When the 151Eu Mössbauer spectrum of EuRuO4 (Pbcn) is calculated with DFT-r2SCAN, the Eu Mössbauer shift δ (w.r.t. EuF3) is -0.1 mm/s.